Simulation summary

r2SCAN+rVV10 predicts that Na3ErCl6 in P21/c, monoclinic has a hole effective mass at 5 degrees from the direction perpendicular to the ab plane of 1.9 m_0, an effective hole mass along a direction 5° from the a axis of 8.0 m_0 and a mh* along b of 10 m_0.

r2SCAN+rVV10 gives Rb4Cu2SbP in Amm2 an effective mass of holes in the a direction of 1.5 m_0, a mh* (∥ c) of 1.5 m_0 and a mh* along b of 4.3 m_0.

r2SCAN predicts that Ba4O3F2 in C2/m, monoclinic has a mh* along b of 2.5 m_0 and an effective mass of holes in the a direction of 8.8 m_0.

r2SCAN gives Li2Sr3Zn2P4 in P-3m1, trigonal a m* of holes parallel to the (001) plane of 0.39 m_0 and a mh* (∥ c) of 0.90 m_0.

r2SCAN gives NaAg2Be2F7 in R32, rhombohedral a m* of holes parallel to the (001) plane of 18 m_0 and a mh* (∥ c) of 45 m_0.

r2SCAN+rVV10 gives CH6F6N3P in R-3m a m* of holes parallel to the (001) plane of 20 m_0 and a mh* (∥ c) of 30 m_0.

r2SCAN+rVV10 gives RbTlCdBr6 in P312, trigonal a m* of holes parallel to the (001) plane of 3.8 m_0.

r2SCAN gives orthorhombic perovskite neodymium scandate a mh* along b of 1.9 m_0, an effective mass of holes in the a direction of 2.4 m_0 and a mh* (∥ c) of 3.1 m_0.

r2SCAN gives AgCuCd2F8 in P-1, triclinic an effective hole mass along a direction 3° from the a axis of 11 m_0 and a hole mass 7° off the c-axis of 21 m_0.

r2SCAN gives LiEuSiO4 in P21/c, monoclinic a hole mass 8° off the c-axis of 14 m_0, a mh* along b of 34 m_0 and a hole mass 8° off the bc-plane normal of 42 m_0.

r2SCAN+U+rVV10 gives V3TeCl7 in P3m1, trigonal a m* of holes parallel to the (001) plane of 36 m_0.

r2SCAN gives Ba3AgTa2O9 in C2/m a mh* along b of 0.57 m_0, an effective mass of holes in a direction inclined at 18° to [10−1] of 0.63 m_0 and a mh* along [101] of 46 m_0.

r2SCAN+U gives MgFeGe2O6 in P21/c, monoclinic a mh* (∥ c) of 16 m_0.

r2SCAN predicts that trilithium heptaphosphide (Li3P7) in P212121, orthorhombic has an effective mass of holes in the a direction of 1.1 m_0, a mh* (∥ c) of 2.5 m_0 and a mh* along b of 3.0 m_0.

r2SCAN gives LiCuRuF6 in Pc, monoclinic a mh* along b of 6.4 m_0, an effective hole mass along a direction 2° from the a axis of 6.5 m_0 and a hole effective mass at 2 degrees from the direction perpendicular to the ab plane of 15 m_0.

r2SCAN+rVV10 gives KAgOsBr6 in P312 a m* of holes parallel to the (001) plane of 2.9 m_0.